DFT results

Q: What does r²SCAN give for Mg2InSn3 in Cmmm, orthorhombic?
A: The E_hull is 129 meV atom⁻¹, the cohesive energy (E_coh) is 2.60 eV per atom, the N(E_F) is 0.42 per eV per atom, the bare Sommerfeld coefficient is 5.88 mJ/(mol K²), the theoretical density is 5.84 g/cm3 and the energy of formation including the spin-orbit interaction is 0.000 eV per atom.

Task: estimate the r²SCAN result for Ba2AgSn3 in Fmmm, orthorhombic.
Answer: E_hull 0.0 meV atom⁻¹, cohesive energy (E_coh) 3.45 eV per atom, N(E_F) 0.23 per eV per atom, bare Sommerfeld coefficient 3.18 mJ/(mol K²), theoretical density 5.99 g/cm3 and energy of formation including the spin-orbit interaction -0.667 eV per atom

Task: estimate the r²SCAN result for ThCuAsO in P4/nmm, tetragonal.
Answer: E_hull 0.0 meV atom⁻¹, cohesive energy (E_coh) 6.00 eV per atom, N(E_F) 0.03 per eV per atom, bare Sommerfeld coefficient 0.28 mJ/(mol K²), theoretical density 9.66 g/cm3 and energy of formation including the spin-orbit interaction -2.108 eV per atom

Task: estimate the r²SCAN result for SrYPd2In4 in Amm2, orthorhombic.
Answer: E_hull 29 meV atom⁻¹, cohesive energy (E_coh) 3.67 eV per atom, N(E_F) 0.49 per eV per atom, bare Sommerfeld coefficient 9.20 mJ/(mol K²) and theoretical density 7.60 g/cm3

Q: What does r²SCAN give for MgAg4 in I4/m, tetragonal?
A: The E_hull is 2 meV atom⁻¹, the cohesive energy (E_coh) is 2.74 eV per atom, the N(E_F) is 0.27 per eV per atom, the bare Sommerfeld coefficient is 3.20 mJ/(mol K²) and the theoretical density is 8.69 g/cm3.

Task: estimate the r²SCAN result for CaCr4C4 in I4/m, tetragonal.
Answer: E_hull 11 meV atom⁻¹, cohesive energy (E_coh) 5.24 eV per atom, N(E_F) 0.36 per eV per atom, bare Sommerfeld coefficient 7.65 mJ/(mol K²) and theoretical density 5.06 g/cm3

In the lab, Mn2B (Fddd) shows a density of 7.19 g/cm³ (orthorhombic, FeCrB type, single crystal, X-ray diffraction). In the lab, Mn2B (phase not stated) shows a Sommerfeld coefficient of 13.761 mJ/(mol K²).
Task: estimate the r²SCAN result for orthorhombic Mn2B in Fddd.
Answer: E_hull 37 meV atom⁻¹, cohesive energy (E_coh) 4.49 eV per atom, N(E_F) 0.22 per eV per atom, bare Sommerfeld coefficient 1.56 mJ/(mol K²) and theoretical density 7.29 g/cm3

Q: What does r²SCAN give for Ba6Pt2Ag in R3, rhombohedral?
A: The E_hull is 44 meV atom⁻¹, the cohesive energy (E_coh) is 3.45 eV per atom, the N(E_F) is 0.84 per eV per atom, the bare Sommerfeld coefficient is 17.82 mJ/(mol K²), the theoretical density is 5.21 g/cm3 and the energy of formation including the spin-orbit interaction is -0.482 eV per atom.

Q: What does r²SCAN give for Nb3WMo8 in Immm, orthorhombic?
A: The E_hull is 0.0 meV atom⁻¹, the cohesive energy (E_coh) is 6.12 eV per atom, the N(E_F) is 0.50 per eV per atom, the bare Sommerfeld coefficient is 14.2 mJ/(mol K²), the theoretical density is 10.52 g/cm3 and the energy of formation including the spin-orbit interaction is -0.093 eV per atom.

Task: estimate the r²SCAN result for Hf5O2N5 in Cm.
Answer: E_hull 79 meV atom⁻¹, cohesive energy (E_coh) 7.42 eV per atom, N(E_F) 0.08 per eV per atom, bare Sommerfeld coefficient 2.4 mJ/(mol K²), theoretical density 11.87 g/cm3 and energy of formation including the spin-orbit interaction -2.297 eV per atom

Task: estimate the r²SCAN result for Ti8Cu3Ag in P4/mmm, tetragonal.
Answer: E_hull 0.0 meV atom⁻¹, cohesive energy (E_coh) 4.43 eV per atom, N(E_F) 0.49 per eV per atom, bare Sommerfeld coefficient 13.8 mJ/(mol K²) and theoretical density 6.02 g/cm3

Task: estimate the r²SCAN result for BaPdRuO6 in P312, trigonal.
Answer: E_hull 43 meV atom⁻¹, cohesive energy (E_coh) 4.61 eV per atom, N(E_F) 0.31 per eV per atom, bare Sommerfeld coefficient 6.48 mJ/(mol K²) and theoretical density 5.45 g/cm3